Computed values

Task: estimate the r2SCAN+U result for ilmenite nickel titanium oxide (R-3).
Answer: effective mass of electrons in the (001) plane 4.2 m0 and electron effective mass along c 22 m0

Q: What does GGA-PBEsol give for tetragonal Cs$_2$IF (P4/mmm) (remark: doubtful: the cell and its end members may not have kept one structure)?
A: The excess enthalpy over a mechanical mixture of Fm-3m CsF and Fm-3m CsI is 227.0 meV atom⁻¹.

Task: estimate the r²SCAN result for tetragonal PaLaSi$_2$O$_8$ (I-4m2).
Answer: formation energy per atom -3.46 eV/atom

Task: estimate the r²SCAN result for orthorhombic Co$_2$TiB$_4$ (Immm).
Answer: volume 8.0 Å³ per atom

Q: What does GFN1-xTB (tight binding) give for cubic Cu$_4$I$_3$Cl (P-43m) (-1.5% biaxial strain in the (001) plane)?
A: The directional harmonic mean hole mass ⟨1/m$_h$*⟩⁻¹ is 1.122 m0, the E$_{strain}$ is 1.889 meV atom⁻¹ and the mean in-plane normal stress in the tension-positive convention is -0.740 GPa.

Q: What does r2SCAN+rVV10 give for Ba6Pt3Bi (P21/m)?
A: The net magnetic moment μ is 0.00 μ_B/atom.

Task: estimate the r²SCAN result for tetragonal SnAl$_2$Pd$_7$ (I4/mmm).
Answer: imaginary part of the interband dielectric function at 0.5 eV 99, imaginary part of the interband dielectric function at 0.75 eV 55, imaginary part of the interband dielectric function at 1 eV 50, imaginary part of the interband dielectric function at 1.25 eV 37, imaginary part of the interband dielectric function at 1.5 eV 26 and imaginary part of the interband dielectric function at 2 eV 16

Task: estimate the r2SCAN+U+rVV10 result for monoclinic VCuRbCl$_6$ (C2).
Answer: electron band mass 11.00 m0

Q: What does r2SCAN+rVV10 give for triclinic C$_8$H$_8$O$_2$S$_2$ (P-1)?
A: The EFG tensor eigenvalue V$_{zz}$ for O is -17.4 ×10²¹ V/m², the asymmetry parameter of the electric field gradient at O is 0.16, the O quadrupolar coupling constant C$_Q$ (absolute value) is 10.8 MHz, the O NQR frequency ν$_{NQR}$ (highest line) is 3.21 MHz, the EFG tensor eigenvalue V$_{zz}$ for S is 17.9 ×10²¹ V/m² and the asymmetry parameter of the electric field gradient at S is 0.91.

Q: What does r²SCAN give for tetragonal ZnZr$_2$Mg$_2$ (I4/mmm)?
A: The imaginary part of the interband dielectric function at 0.5 eV is 45, the imaginary part of the interband dielectric function at 0.75 eV is 52, the imaginary part of the interband dielectric function at 1 eV is 39, the imaginary part of the interband dielectric function at 1.25 eV is 31, the imaginary part of the interband dielectric function at 1.5 eV is 28 and the imaginary part of the interband dielectric function at 2 eV is 20.

Q: What does r²SCAN give for cubic antiperovskite CuNi$_3$N?
A: The average DOS within approximately ±0.2 eV of the Fermi level is 0.948 states/eV per atom.

Q: What does r²SCAN give for cubic antiperovskite BiCa$_3$N?
A: The m$_e$* (DOS) is 0.52 m0, the effective density of states in the conduction band at 300 K is 9.3e+18 cm^-3, the energy separation to the next conduction band is 0.00 eV, the hole mass is 0.28 m0, the hole DOS effective mass is 0.54 m0 and the hole effective density of states (Nv) at 300 K is 9.9e+18 cm^-3.